## zircon-type scandium orthovanadate, Si-for-vanadium substitution
r²SCAN with HSE06 band edges results
remark: further charges may be stable
zero-phonon energy for electron capture at a centre of charge 0: 3.10 eV
Franck-Condon shift dFC for capture of an electron by a center of charge 0: 1.02 eV
average phonon energy for electron capture in charge state 0: 63 meV
lower bound on the HR factor for electron capture at charge 0: 16.1
classical CC-diagram barrier to nonradiative electron trapping by a defect of charge 0: 1.07 eV
emission peak energy for radiative electron capture in charge state 0: 2.09 eV

## orthorhombic calcium bismuth tantalate, vacant O site, site 4a at 0 0.33 0.43
r²SCAN with HSE06 band edges results
remark: further charges may be stable
zero-phonon energy for hole capture at a centre of charge +1: 3.69 eV
reorganization energy for hole capture by the q = +1 defect: 1.16 eV
⟨ħω⟩ (h⁺ capture, initial q = +1): 57 meV
lower bound on the electron–phonon coupling strength (Huang–Rhys S) for hole capture at defect charge +1: 20.5
crossing-point barrier for nonradiative multiphonon hole capture by the center in charge state +1: 1.37 eV
photoluminescence peak energy for radiative recombination of a valence-band hole with the defect in charge state +1: 2.53 eV

## olivine-type Mg2GeS4, Ge antisite on the S site, site 8d at 0.17 0.52 0.25
r²SCAN with HSE06 band edges results
zero-phonon energy for hole capture at a centre of charge 0: 1.90 eV
reorganization energy for hole capture by the q = 0 defect: 0.95 eV
⟨ħω⟩ (h⁺ capture, initial q = 0): 20 meV
lower bound on the electron–phonon coupling strength (Huang–Rhys S) for hole capture at defect charge 0: 48.0
crossing-point barrier for nonradiative multiphonon hole capture by the center in charge state 0: 0.24 eV
photoluminescence peak energy for radiative recombination of a valence-band hole with the defect in charge state 0: 0.96 eV

## lead zirconate titanate 50/50 (space group R3m), Ta-for-Pb substitution, site 3a at 0 0 0
DD-RSH-CAM results
remark: further charges may be stable
zero-phonon energy for hole capture at a centre of charge +2: 2.82 eV
reorganization energy for hole capture by the q = +2 defect: 1.23 eV
⟨ħω⟩ (h⁺ capture, initial q = +2): 71 meV
crossing-point barrier for nonradiative multiphonon hole capture by the center in charge state +2: 0.51 eV
photoluminescence peak energy for radiative recombination of a valence-band hole with the defect in charge state +2: 1.59 eV
PL band width W(300 K) for hole capture by the +2 state: 0.74 eV

## MgCdTe2 (space group Pmc2_1), F-for-Te substitution, site 2a at 0 0.16 0.63
r²SCAN+rVV10 with HSE06 band edges results
zero-phonon energy for electron capture at a centre of charge 0: 1.28 eV
Franck-Condon shift dFC for capture of an electron by a center of charge 0: 1.23 eV
average phonon energy for electron capture in charge state 0: 9 meV
lower bound on the HR factor for electron capture at charge 0: 132.7
classical CC-diagram barrier to nonradiative electron trapping by a defect of charge 0: 0.00 eV

## CdAl4Sb4S (space group R3m), vacant Sb site, site 3a at 0 0 0.95
r²SCAN+rVV10 with HSE06 band edges results
remark: further charges may be stable
zero-phonon energy for electron capture at a centre of charge +1: 0.69 eV
Franck-Condon shift dFC for capture of an electron by a center of charge +1: 0.46 eV
average phonon energy for electron capture in charge state +1: 14 meV
lower bound on the HR factor for electron capture at charge +1: 33.6
classical CC-diagram barrier to nonradiative electron trapping by a defect of charge +1: 0.03 eV

## barium zirconium oxide (space group I4/mcm), Ni-for-Zr substitution
r²SCAN with HSE06 band edges results
remark: further charges may be stable
zero-phonon energy for electron capture at a centre of charge 0: 2.98 eV
Franck-Condon shift dFC for capture of an electron by a center of charge 0: 1.08 eV
average phonon energy for electron capture in charge state 0: 67 meV
lower bound on the HR factor for electron capture at charge 0: 16.1
classical CC-diagram barrier to nonradiative electron trapping by a defect of charge 0: 0.84 eV
emission peak energy for radiative electron capture in charge state 0: 1.90 eV

## GaAlP2 (space group R3m), Al vacancy
r²SCAN with HSE06 band edges results
zero-phonon energy for electron capture at a centre of charge +3: 1.37 eV
Franck-Condon shift dFC for capture of an electron by a center of charge +3: 0.21 eV
average phonon energy for electron capture in charge state +3: 17 meV
lower bound on the HR factor for electron capture at charge +3: 12.5
classical CC-diagram barrier to nonradiative electron trapping by a defect of charge +3: 1.61 eV
emission peak energy for radiative electron capture in charge state +3: 1.16 eV

## Sr3B6O11F2 (space group P21), Li on Sr's site, site 2a at 0.02 0 0.24
r²SCAN with HSE06 band edges results
remark: further charges may be stable
zero-phonon energy for electron capture at a centre of charge 0: 5.45 eV
Franck-Condon shift dFC for capture of an electron by a center of charge 0: 1.61 eV
average phonon energy for electron capture in charge state 0: 101 meV
classical CC-diagram barrier to nonradiative electron trapping by a defect of charge 0: 2.27 eV
emission peak energy for radiative electron capture in charge state 0: 3.83 eV
full width at half maximum of the emission band at 300 K for electron capture at charge 0: 0.97 eV

## 2H-molybdenum(IV) selenide, vacant Se site
DFT-HSE06 results
zero-phonon energy for hole capture at a centre of charge -1: 0.83 eV
reorganization energy for hole capture by the q = -1 defect: 0.08 eV
photoluminescence peak energy for radiative recombination of a valence-band hole with the defect in charge state -1: 0.75 eV
PL band width W(300 K) for hole capture by the -1 state: 0.15 eV

## zirconium tungstate (space group P2_13), Al-for-Zr substitution
r²SCAN with HSE06 band edges results
remark: further charges may be stable
zero-phonon energy for electron capture at a centre of charge 0: 3.42 eV
Franck-Condon shift dFC for capture of an electron by a center of charge 0: 1.58 eV
average phonon energy for electron capture in charge state 0: 60 meV
lower bound on the HR factor for electron capture at charge 0: 26.4
classical CC-diagram barrier to nonradiative electron trapping by a defect of charge 0: 0.53 eV
emission peak energy for radiative electron capture in charge state 0: 1.84 eV

## orthorhombic perovskite scandium orthoaluminate, vacant Al site
r²SCAN with HSE06 band edges results
zero-phonon energy for electron capture at a centre of charge -2: 4.95 eV
Franck-Condon shift dFC for capture of an electron by a center of charge -2: 1.13 eV
average phonon energy for electron capture in charge state -2: 62 meV
lower bound on the HR factor for electron capture at charge -2: 18.1
classical CC-diagram barrier to nonradiative electron trapping by a defect of charge -2: 3.26 eV
emission peak energy for radiative electron capture in charge state -2: 3.83 eV

## lead potassium sulfate (space group R-3m), N-for-O substitution, site 6c at 0 0 0.33
r²SCAN with HSE06 band edges results
zero-phonon energy for electron capture at a centre of charge 0: 3.97 eV
Franck-Condon shift dFC for capture of an electron by a center of charge 0: 1.75 eV
average phonon energy for electron capture in charge state 0: 69 meV
classical CC-diagram barrier to nonradiative electron trapping by a defect of charge 0: 0.71 eV
emission peak energy for radiative electron capture in charge state 0: 2.23 eV
full width at half maximum of the emission band at 300 K for electron capture at charge 0: 0.88 eV

## Ba2AsSe3Br (space group Pnma), Se on As's site
r²SCAN+rVV10 with HSE06 band edges results
remark: further charges may be stable
zero-phonon energy for electron capture at a centre of charge 0: 1.27 eV
Franck-Condon shift dFC for capture of an electron by a center of charge 0: 0.35 eV
average phonon energy for electron capture in charge state 0: 15 meV
lower bound on the HR factor for electron capture at charge 0: 24.2
classical CC-diagram barrier to nonradiative electron trapping by a defect of charge 0: 0.59 eV
emission peak energy for radiative electron capture in charge state 0: 0.91 eV

## ZnSnF6 (space group R-3), Zn vacancy
r²SCAN with HSE06 band edges results
zero-phonon energy for electron capture at a centre of charge -1: 3.38 eV
Franck-Condon shift dFC for capture of an electron by a center of charge -1: 2.02 eV
average phonon energy for electron capture in charge state -1: 42 meV
lower bound on the HR factor for electron capture at charge -1: 47.7
classical CC-diagram barrier to nonradiative electron trapping by a defect of charge -1: 0.23 eV
emission peak energy for radiative electron capture in charge state -1: 1.36 eV

## B2CS (space group I-42d), C self-interstitial
r²SCAN with HSE06 band edges results
remark: further charges may be stable
zero-phonon energy for electron capture at a centre of charge +1: 1.32 eV
Franck-Condon shift dFC for capture of an electron by a center of charge +1: 0.32 eV
average phonon energy for electron capture in charge state +1: 104 meV
lower bound on the HR factor for electron capture at charge +1: 3.1
classical CC-diagram barrier to nonradiative electron trapping by a defect of charge +1: 0.78 eV
emission peak energy for radiative electron capture in charge state +1: 1.00 eV

## Y3O4Br (space group Cmcm), O self-interstitial
r²SCAN with HSE06 band edges results
remark: further charges may be stable
zero-phonon energy for hole capture at a centre of charge -1: 2.93 eV
reorganization energy for hole capture by the q = -1 defect: 2.49 eV

## KCa4(BO3)3 (space group Ama2), vacant O site, site 4b at 0.25 0.03 0.59
r²SCAN with HSE06 band edges results
remark: further charges may be stable
zero-phonon energy for hole capture at a centre of charge 0: 3.64 eV
reorganization energy for hole capture by the q = 0 defect: 1.45 eV
⟨ħω⟩ (h⁺ capture, initial q = 0): 87 meV
lower bound on the electron–phonon coupling strength (Huang–Rhys S) for hole capture at defect charge 0: 16.7
crossing-point barrier for nonradiative multiphonon hole capture by the center in charge state 0: 0.82 eV
photoluminescence peak energy for radiative recombination of a valence-band hole with the defect in charge state 0: 2.19 eV

## K2AgSbS4 (space group Pnn2), Ag on K's site, site 2a at 0 0 0
r²SCAN+rVV10 with HSE06 band edges results
remark: further charges may be stable
zero-phonon energy for hole capture at a centre of charge -2: 1.63 eV

## breyite (monocalcium silicate), O self-interstitial
r²SCAN with HSE06 band edges results
zero-phonon energy for electron capture at a centre of charge -1: 3.51 eV
Franck-Condon shift dFC for capture of an electron by a center of charge -1: 1.68 eV
average phonon energy for electron capture in charge state -1: 75 meV
lower bound on the HR factor for electron capture at charge -1: 22.5
classical CC-diagram barrier to nonradiative electron trapping by a defect of charge -1: 0.50 eV
emission peak energy for radiative electron capture in charge state -1: 1.83 eV

## Ba4Nb2TeO12 (space group R3m), Ti on Nb's site, site 3a at 0 0 0.29
r²SCAN with HSE06 band edges results
zero-phonon energy for electron capture at a centre of charge 0: 3.52 eV
Franck-Condon shift dFC for capture of an electron by a center of charge 0: 1.03 eV
average phonon energy for electron capture in charge state 0: 50 meV
lower bound on the HR factor for electron capture at charge 0: 20.4
classical CC-diagram barrier to nonradiative electron trapping by a defect of charge 0: 1.50 eV
emission peak energy for radiative electron capture in charge state 0: 2.49 eV

## alpha-diarsenic triselenide, As antisite on the Se site, site 4e at 0.13 0.62 0.6
DFT-HSE06 results
remark: further charges may be stable
zero-phonon energy for hole capture at a centre of charge -1: 1.07 eV
reorganization energy for hole capture by the q = -1 defect: 0.35 eV
⟨ħω⟩ (h⁺ capture, initial q = -1): 16 meV
lower bound on the electron–phonon coupling strength (Huang–Rhys S) for hole capture at defect charge -1: 22.0
crossing-point barrier for nonradiative multiphonon hole capture by the center in charge state -1: 0.37 eV
photoluminescence peak energy for radiative recombination of a valence-band hole with the defect in charge state -1: 0.72 eV

## monoclinic wolframite scandium orthoniobate, F-for-O substitution, site 4g at 0.28 0.39 0.06
r²SCAN with HSE06 band edges results
remark: further charges may be stable
zero-phonon energy for hole capture at a centre of charge 0: 4.29 eV
reorganization energy for hole capture by the q = 0 defect: 0.92 eV
⟨ħω⟩ (h⁺ capture, initial q = 0): 81 meV
lower bound on the electron–phonon coupling strength (Huang–Rhys S) for hole capture at defect charge 0: 11.3
crossing-point barrier for nonradiative multiphonon hole capture by the center in charge state 0: 3.08 eV
photoluminescence peak energy for radiative recombination of a valence-band hole with the defect in charge state 0: 3.36 eV

## Ba3In2P4 (space group C2/c), P self-interstitial
r²SCAN+rVV10 with HSE06 band edges results
zero-phonon energy for electron capture at a centre of charge 0: 1.10 eV
Franck-Condon shift dFC for capture of an electron by a center of charge 0: 0.43 eV
average phonon energy for electron capture in charge state 0: 24 meV
lower bound on the HR factor for electron capture at charge 0: 18.0
classical CC-diagram barrier to nonradiative electron trapping by a defect of charge 0: 0.26 eV
emission peak energy for radiative electron capture in charge state 0: 0.67 eV